* orthorhombic silicon (Cmcm): rev-vdW-DF2 unit cell volume 64.33 Å³, number of atoms in the cell 4
* PbSi6C7 (R3m): r2SCAN volume of the conventional unit cell (hexagonal axes, 42 atoms) 476.1 Å³, volume per atom 11.34 Å³